Computed values

PBE0+SOC run on AgBiSeF2 (Cmcm) finished: conventional cell volume = 443.1 Å³, number of atoms in the cell = 20
DFT (r2SCAN) run on Ga2AlSbAs2 (C222) finished: unit cell volume = 486.7 Å³, number of formula units Z = 4, volume per atom = 20.28 Å³